Formula & Symmetry & Case & Theory & Displacement of surface oxygen atoms away from the middle of the slab [Å] \\
\hline
anhydrite (CaSO4) & Cmcm & (100) surface, ending in O over CaSO2 & r2SCAN & -0.04 \\